r2SCAN run on WMo₃ (space group R-3m) finished: volume = 16 Å³ per atom
r2SCAN run on MgTi₂CrIr₂Al₂ (space group P-4m2) finished: mean Bader basin volume (Mg) = 5.2 Å³, mean Bader basin volume (Ti) = 9.9 Å³, mean Bader basin volume (Cr) = 13.2 Å³, mean Bader basin volume (Ir) = 31.3 Å³, mean Bader basin volume (Al) = 7.6 Å³
r2SCAN with spin–orbit coupling run on gamma-ZrNiH₃ (remark: The undoped crystal's own electrons and holes change the coefficient by 10 μV/K or more up to 10²¹ per cm³ at 300 K, up to 10²¹ at 600 K and up to 10²¹ at 900 K, and the second set's often at heavier doping and lower temperature too. Those values hang on the overlap, and on giving electrons and holes the same relaxation time. r2SCAN can close a real gap) finished: undoped Seebeck coefficient (a, 300 K) = 8 μV/K, undoped Seebeck coefficient (a, 600 K) = 16 μV/K, undoped Seebeck coefficient (a, 900 K) = 23 μV/K, undoped Seebeck coefficient (b, 300 K) = -9 μV/K, undoped Seebeck coefficient (b, 600 K) = -17 μV/K, undoped Seebeck coefficient (b, 900 K) = -23 μV/K
r2SCAN run on stannite Cu₂ZnSnS₄ (remark: signs depend on the cell's orientation) finished: piezoelectric stress coefficient (e14) = 0.21 C/m², piezoelectric stress coefficient (e36) = 0.10 C/m²
r2SCAN run on V₃Ir₂Pt₃ (space group Immm) finished: mean Bader charge (V) = 1.27 e, mean Bader charge (Ir) = -0.54 e, mean Bader charge (Pt) = -0.91 e
optPBE-vdW run on W₆PtAl (space group Pm-3), on the lattice of Nb6PtAl finished: density of states within about 0.2 eV of the Fermi level = 0.523 states/eV per atom
r2SCAN+rVV10 run on HgCdSe₂(102) surface (space group I-42d), HgCdSe₂ termination above HgCdSe₂, from the bulk band edges finished: surface ionization energy = 5.7 eV
r2SCAN+rVV10 run on C₂₁H₁₇ClFN₃O₂ (space group P1) finished: energy above hull = 278 meV/atom, cohesive energy = 5.11 eV/atom, density = 1.49 g/cm³
r2SCAN with HSE06 band edges run on SrZn₂As₂ (space group P-3m1), Zn vacancy finished: transition level above valence band (0/-1) = 0.01 eV, transition level below conduction band (0/-1) = 1.13 eV, transition level above valence band (-1/-2) = 0.06 eV, transition level below conduction band (-1/-2) = 1.08 eV
r2SCAN run on Cu5Ga (space group R32) finished: mean Bader charge (Cu) = -0.05 e, mean Bader charge (Ga) = 0.25 e
HSE06 with spin–orbit coupling run on CrGa₄ (space group Im-3m), positive charge carriers (holes) finished: Seebeck coefficient at 600 K (doping 1e+18 per cm³) = 28 μV/K, Seebeck coefficient at 600 K (doping 1e+19 per cm³) = 30 μV/K, Seebeck coefficient at 600 K (doping 1e+20 per cm³) = 41 μV/K, Seebeck coefficient at 600 K (doping 1e+21 per cm³) = 62 μV/K
r2SCAN+U run on Na₂RaCoV₂O₈ (space group P-3) finished: effective density of valence states at 300 K = 1.1e+20 per cm³, distance to the next valence band of its spin = 0.09 eV, distance to the valence top of the other spin = 0.53 eV
HSE06+BSE run on C₂H₈IN (space group C2/m) finished: binding energy of the lowest direct exciton = 1.140 eV, energy of the lowest bright exciton = 4.477 eV, refractive index at 589 nm with excitons = 1.878
r2SCAN run on Ru₅AlGe₄ (space group P4/mmm) finished: reflectance (450 nm) = 51 %, reflectance (550 nm) = 44 %, reflectance (633 nm) = 42 %, reflectance (650 nm) = 42 %
r2SCAN run on Ca₃ScAlSb₄ (space group Cc) finished: volume = 29 Å³ per atom
r2SCAN run on B33 HfPt (space group Cmcm) finished: mean on site force constant (Hf) = 156 N/m, mean on site force constant (Pt) = 150 N/m